chalcopyrite CuGaSe2 in I-42d; r²SCAN; conventional cell volume (Z = 4) 349.4 Å³
aluminum phosphide in P6̄m2; r2SCAN+rVV10 (remark: doubtful: it relaxed to a cell whose proportions differ from the given one's by over 8%); cell volume 88.41 Å³; number of atoms in the cell 4
KNbSe₃ in R3m; GGA-PBE; cell volume V (hexagonal axes) 422.3 Å³; number of atoms in the cell 15; volume per atom 28.15 Å³
Ge₅Si in P3m1; GFN1-xTB (tight binding); cell volume V 143.7 Å³; number of formula units Z 1; volume per atom 23.95 Å³
CsSr₂AsCl₂ in P6̄m2; GGA-PBEsol; volume of the unit cell 199.3 Å³; number of formula units Z 1; volume per atom 33.21 Å³
Ni11Ga9 in P4/m; r²SCAN; conventional cell volume (Z = 1) 236.0 Å³
rock-salt ytterbium arsenide; B3LYP; cell volume V (8 atoms) 211.8 Å³
MnCu₅In₂ in P4/mmm; r²SCAN; unit-cell volume 114.3 Å³; number of formula units Z 1
Sc₈AsP₃Te₄ in R3̄m; HISS; volume of the unit cell (hexagonal axes, 48 atoms) 1049 Å³; volume per atom 21.86 Å³
Y₃Ni in Cmcm; r²SCAN; unit cell volume (Z = 4) 432.6 Å³
Mo₂Co₃Ag₂ in R3m; GGA-PBEsol; conventional cell volume (hexagonal axes) 286.9 Å³; number of formula units Z 3
YTa₃N₆ in P2₁/m; r2SCANh; unit cell volume 225.8 Å³; number of formula units Z 2